Formula	Symmetry	System	Functional	Result
sodium metasilicate	No. 36	T/K = 300	DFT-r2SCAN	cubic forces at classical thermal displacements percent of harmonic 16; four phonon percent of heat carrying phonons scattering 11; tunnelling percent of conductivity 7
zinc diselenite	No. 60	T/K = 300	DFT-r2SCAN	cubic forces at classical thermal displacements percent of harmonic 16; four phonon percent of heat carrying phonons scattering 10; tunnelling percent of conductivity 22
HfZrON2	No. 107	T/K = 600	DFT-r2SCAN	cubic forces at classical thermal displacements percent of harmonic 18; four phonon percent of heat carrying phonons scattering 18; tunnelling percent of conductivity 4
NaNd(SO4)2	No. 2	T/K = 300	DFT-r2SCAN	cubic forces at classical thermal displacements percent of harmonic 13
La3Al5S12	Ia-3d	at 600 K	DFT-r2SCAN	cubic forces at classical thermal displacements percent of harmonic 25; four phonon percent of heat carrying phonons scattering 5; tunnelling percent of conductivity 33
BaGdCuTe3	Cmcm	at 300 K	r²SCAN+rVV10	cubic forces at classical thermal displacements percent of harmonic 21; four phonon percent of heat carrying phonons scattering 13; tunnelling percent of conductivity 9
Ba3Mn2HfO9	P63/mmc	at 600 K	r²SCAN+U	cubic forces at classical thermal displacements percent of harmonic 19; four phonon percent of heat carrying phonons scattering 9; tunnelling percent of conductivity 17
magnesium hydroxyfluoride	No. 62	T/K = 300	DFT-r2SCAN	cubic forces at classical thermal displacements percent of harmonic 19
InGeSe	No. 166	T/K = 600	r²SCAN+rVV10	cubic forces at classical thermal displacements percent of harmonic 24; four phonon percent of heat carrying phonons scattering 21; tunnelling percent of conductivity 1
Gd2Ti4O11	No. 15	T/K = 600	DFT-r2SCAN	cubic forces at classical thermal displacements percent of harmonic 19; four phonon percent of heat carrying phonons scattering 18; tunnelling percent of conductivity 48
scandium aluminate	No. 11	T/K = 300	DFT-r2SCAN	cubic forces at classical thermal displacements percent of harmonic 13; four phonon percent of heat carrying phonons scattering 3; tunnelling percent of conductivity 1
Mg3BiSb	No. 11	T/K = 300	r²SCAN+rVV10	cubic forces at classical thermal displacements percent of harmonic 22; four phonon percent of heat carrying phonons scattering 10; tunnelling percent of conductivity 5
infinite-layer SrCuO2	-	T/K = 300	DFT-r2SCAN	cubic forces at classical thermal displacements percent of harmonic 20; four phonon percent of heat carrying phonons scattering 7; tunnelling percent of conductivity 2
CuPtTeO6	C2/c	at 300 K	DFT-r2SCAN	cubic forces at classical thermal displacements percent of harmonic 13; four phonon percent of heat carrying phonons scattering 11; tunnelling percent of conductivity 2
GdBiO4	No. 14	T/K = 300	DFT-r2SCAN	cubic forces at classical thermal displacements percent of harmonic 15; four phonon percent of heat carrying phonons scattering 10; tunnelling percent of conductivity 11
β-cerium disulfide	-	T/K = 600	DFT-r2SCAN	cubic forces at classical thermal displacements percent of harmonic 24; four phonon percent of heat carrying phonons scattering 9; tunnelling percent of conductivity 16
Be2GeSiN4	No. 82	T/K = 300	DFT-r2SCAN	cubic forces at classical thermal displacements percent of harmonic 11; four phonon percent of heat carrying phonons scattering 1; tunnelling percent of conductivity 0.00
CrSi2-type tantalum digermanide	-	T/K = 600	DFT-r2SCAN	cubic forces at classical thermal displacements percent of harmonic 19; four phonon percent of heat carrying phonons scattering 10; tunnelling percent of conductivity 5
Mg6ZrO8	No. 225	T/K = 600	DFT-r2SCAN	cubic forces at classical thermal displacements percent of harmonic 20; four phonon percent of heat carrying phonons scattering 11; tunnelling percent of conductivity 19
Zn2GaSbO6	R3	at 600 K	DFT-r2SCAN	cubic forces at classical thermal displacements percent of harmonic 21; four phonon percent of heat carrying phonons scattering 18; tunnelling percent of conductivity 21
GaSbO4	Cmmm	at 600 K	DFT-r2SCAN	cubic forces at classical thermal displacements percent of harmonic 17; four phonon percent of heat carrying phonons scattering 9; tunnelling percent of conductivity 3
Ba2CaWN4	No. 70	T/K = 300	DFT-r2SCAN	cubic forces at classical thermal displacements percent of harmonic 14; tunnelling percent of conductivity 52
CaGe(SO4)3	No. 161	T/K = 300	DFT-r2SCAN	cubic forces at classical thermal displacements percent of harmonic 13
Sr2PtTiO6	P21/c	at 600 K	DFT-r2SCAN	cubic forces at classical thermal displacements percent of harmonic 21; four phonon percent of heat carrying phonons scattering 20; tunnelling percent of conductivity 37
cubic perovskite CsCdF3	Pm-3m	at 300 K	DFT-r2SCAN	cubic forces at classical thermal displacements percent of harmonic 27; four phonon percent of heat carrying phonons scattering 18; tunnelling percent of conductivity 13
nickel disilicide	No. 225	T/K = 600	DFT-r2SCAN	cubic forces at classical thermal displacements percent of harmonic 22; four phonon percent of heat carrying phonons scattering 12; tunnelling percent of conductivity 2
Nb3O7F	No. 8	T/K = 600	DFT-r2SCAN	cubic forces at classical thermal displacements percent of harmonic 20; four phonon percent of heat carrying phonons scattering 19; tunnelling percent of conductivity 23
La2OSeF2	No. 166	T/K = 300	DFT-r2SCAN	cubic forces at classical thermal displacements percent of harmonic 15; four phonon percent of heat carrying phonons scattering 7; tunnelling percent of conductivity 8
BaGeTeO6	No. 188	T/K = 300	DFT-r2SCAN	cubic forces at classical thermal displacements percent of harmonic 12; four phonon percent of heat carrying phonons scattering 4; tunnelling percent of conductivity 3
WZ indium(III) arsenide	-	T/K = 600	r²SCAN+rVV10	cubic forces at classical thermal displacements percent of harmonic 26; four phonon percent of heat carrying phonons scattering 40; tunnelling percent of conductivity 1
Rb2LiAsO4	Cmc21	at 300 K	DFT-r2SCAN	cubic forces at classical thermal displacements percent of harmonic 19; four phonon percent of heat carrying phonons scattering 23; tunnelling percent of conductivity 28
LiLuW2O8	P2/c	at 600 K	DFT-r2SCAN	cubic forces at classical thermal displacements percent of harmonic 21; four phonon percent of heat carrying phonons scattering 13; tunnelling percent of conductivity 37